DFT results

Ti5S8 in C2/m, #12 | HSE06 hybrid DFT | me* (lightest direction): 0.49 m_0 | maximum electron effective mass m*e,max over all directions: 3.9 m_0 | m*_DOS (electrons): 1.4 m_0 | effective conduction band density of states (300 K): 4e+19 cm⁻³ | mh: 0.58 m_0 | mh* in the lightest direction: 0.42 m_0
Cu2ZnSnTe3Se in Cm | HSE06+SOC | me* (lightest direction): 0.18 m_0 | maximum electron effective mass m*e,max over all directions: 0.28 m_0 | m*_DOS (electrons): 0.21 m_0 | effective conduction band density of states (300 K): 2.4e+18 cm⁻³ | mh: 0.37 m_0 | mh* in the lightest direction: 0.20 m_0